{"compound": "RuSeS", "space_group": "P213, #198", "method": "DFT-r2SCAN", "density [g/cm³]": 7.21, "energy above competing phases [meV/atom]": 18, "cohesive energy [eV/atom]": 4.51}
{"compound": "Sr2Si5N8", "space_group": "Pmn21, #31", "method": "r2SCAN+rVV10", "density [g/cm³]": 3.93, "energy above competing phases [meV/atom]": -52, "cohesive energy [eV/atom]": 5.88}
{"compound": "Au2YbLiP2", "space_group": "P-3m1, #164", "method": "DFT-r2SCAN", "density [g/cm³]": 9.498, "mean distance to the nearest neighbour [Å]": 2.595, "lattice constant a [Å]": 4.155, "lattice constant c [Å]": 7.435, "mean distance from the Au site to its 7 nearest neighbours [Å]": 2.734}
{"compound": "amorphous Sn72Mg28 oxide", "method": "r2SCAN+rVV10", "remark": "a learned potential made the glass", "density [g/cm³]": 5.816, "Young's modulus [GPa]": 131.972, "mean coordination of the cations": 5.599, "mean bond length [Å]": 2.060, "formation energy [eV/atom]": -2.005}
{"compound": "In2MgSiN4", "space_group": "Pna21, #33", "method": "DFT-r2SCAN", "density [g/cm³]": 5.45, "energy above competing phases [meV/atom]": 27, "cohesive energy [eV/atom]": 4.50}
{"compound": "PbTe2", "space_group": "Pa-3, #205", "method": "DFT-r2SCAN", "density [g/cm³]": 6.61, "cohesive energy [eV/atom]": 2.74}
{"compound": "In3Ti4B2", "space_group": "P4/mmm, #123", "method": "DFT-r2SCAN", "density [g/cm³]": 6.54, "energy above competing phases [meV/atom]": 395, "cohesive energy [eV/atom]": 4.42, "states at Fermi level [per eV per atom]": 0.55}
{"compound": "Pt2La6N", "space_group": "P21/c, #14", "method": "DFT-r2SCAN", "density [g/cm³]": 8.00, "energy above competing phases [meV/atom]": 18, "states at Fermi level [per eV per atom]": 0.83}
{"compound": "amorphous In57Ga38Si5 oxide", "method": "r2SCAN+rVV10", "remark": "a learned potential made the glass", "density [g/cm³]": 6.082, "Young's modulus [GPa]": 104, "mean coordination of the cations": 5.14, "mean bond length [Å]": 2.048, "formation energy [eV/atom]": -1.94}
{"compound": "Au8PtNi", "space_group": "P4/m, #83", "method": "DFT-r2SCAN", "density [g/cm³]": 18.33, "mean distance to the nearest neighbour [Å]": 2.812, "lattice constant a [Å]": 6.400, "lattice constant c [Å]": 4.047, "mean distance from Pt to its 12 nearest neighbours [Å]": 2.882, "mean distance from Ni to its 12 nearest neighbours [Å]": 2.823}
{"compound": "amorphous Ti58Ta42 oxide", "method": "r2SCAN+rVV10", "remark": "a learned potential made the glass", "density [g/cm³]": 5.85}
{"compound": "CoCuO2", "space_group": "R-3m, #166", "method": "r2SCAN+U", "density [g/cm³]": 6.51, "energy above competing phases [meV/atom]": -16}